{"compound": "RbGeICl2", "space_group": "Cm", "method": "r²SCAN", "conventional cell volume (10 atoms) [Å³]": 372.0}
{"compound": "Ni-Mn-Ga compound Ni3Mn3Ga2", "space_group": "Pmmm", "method": "GGA-PBEsol", "remark": "not the ground state", "volume of the unit cell [Å³]": 94.26, "number of atoms in the cell": 8}